First-principles data

Cu2AuAsSe4 in I-42m, No. 121; r2SCAN; arsenic 4p occupation number per atom 2.8; selenium 4p occupation number per atom 4.6; selenium 4p band centre (filled states only, Fermi level at zero) -3.92 eV
BaCuAs2 in Fmm2; r2SCAN; barium 5p occupation number per atom 6.0; barium 5p band centre (filled states only, Fermi level at zero) -13.38 eV; copper 3d occupation number per atom 9.7; copper 3d band centre (filled states only, Fermi level at zero) -3.03 eV; arsenic 4s occupation number per atom 1.8; arsenic 4s band centre (filled states only, Fermi level at zero) -10.53 eV
BiScTeO6 in P-31c, No. 163; r2SCAN; bismuth 6s occupation number per atom 1.9; centroid of the occupied Bi 6s PDOS (E_VBM = 0) -8.37 eV; bismuth 6p occupation number per atom 1.2; centroid of the occupied Bi 6p PDOS (E_VBM = 0) -4.33 eV; scandium 3d occupation number per atom 1.1; centroid of the occupied Sc 3d PDOS (E_VBM = 0) -3.26 eV
SrAlOsO6 in P312; r2SCAN; aluminum 3p occupation number per atom 0.6; centroid of the occupied Al 3p PDOS (E_VBM = 0) -5.28 eV; osmium 5d occupation number per atom 4.8; centroid of the occupied Os 5d PDOS (E_VBM = 0) -6.31 eV; oxygen 2p occupation number per atom 4.9; centroid of the occupied O 2p PDOS (E_VBM = 0) -3.73 eV
TaMoFe4 in F-43m; r2SCAN; tantalum 5d occupation number per atom 4.0; tantalum 5d band centre (filled states only, Fermi level at zero) -2.52 eV; molybdenum 4d occupation number per atom 5.4; molybdenum 4d band centre (filled states only, Fermi level at zero) -2.26 eV; iron 3d occupation number per atom 6.7; iron 3d band centre (filled states only, Fermi level at zero) -2.73 eV
ordered Hf0.5Ti1.5Sb in Pmc21, No. 26; r2SCAN; hafnium 5d occupation number per atom 3.3; hafnium 5d band centre (filled states only, Fermi level at zero) -2.13 eV; titanium 3d occupation number per atom 3.1; titanium 3d band centre (filled states only, Fermi level at zero) -1.32 eV; antimony 5s occupation number per atom 1.5; antimony 5s band centre (filled states only, Fermi level at zero) -10.49 eV
AgHgBrF2 in P21/m, No. 11; r2SCAN+rVV10; silver 4d occupation number per atom 9.9; centroid of the occupied Ag 4d PDOS (E_VBM = 0) -1.20 eV; mercury 5d occupation number per atom 9.9; centroid of the occupied Hg 5d PDOS (E_VBM = 0) -5.79 eV; bromine 4p occupation number per atom 5.4; centroid of the occupied Br 4p PDOS (E_VBM = 0) -2.91 eV
Y3Al4Sn2 in C2/m, No. 12; r2SCAN; tin 5p occupation number per atom 3.0; tin 5p band centre (filled states only, Fermi level at zero) -3.25 eV
CaMgAl in Amm2, No. 38; r2SCAN; aluminum 3p occupation number per atom 3.1; aluminum 3p band centre (filled states only, Fermi level at zero) -2.17 eV
Mg6AuGa2 in P-62m, No. 189; r2SCAN; gold 5d occupation number per atom 9.8; gold 5d band centre (filled states only, Fermi level at zero) -5.42 eV; gallium 4s occupation number per atom 1.7; gallium 4s band centre (filled states only, Fermi level at zero) -6.17 eV; gallium 4p occupation number per atom 3.4; gallium 4p band centre (filled states only, Fermi level at zero) -2.50 eV
Sc3SnB in Pm-3m, No. 221; r2SCAN; boron 2p occupation number per atom 2.8; boron 2p band centre (filled states only, Fermi level at zero) -1.50 eV
LaPd2Zn4 in P42/mnm, No. 136; r2SCAN; lanthanum 5d occupation number per atom 2.5; lanthanum 5d band centre (filled states only, Fermi level at zero) -2.77 eV; lanthanum 4f occupation number per atom 0.2; lanthanum 4f band centre (filled states only, Fermi level at zero) -2.11 eV; palladium 4d occupation number per atom 9.5; palladium 4d band centre (filled states only, Fermi level at zero) -3.47 eV